First-principles data

Crystal  Symmetry  Functional  Absolute value of eQV_zz/h at the bromine nucleus [MHz]  Maximum bromine nuclear quadrupole resonance (NQR) frequency [MHz]
Ca6N3HBr2  P-3m1, trigonal  r²SCAN  81.3  40.6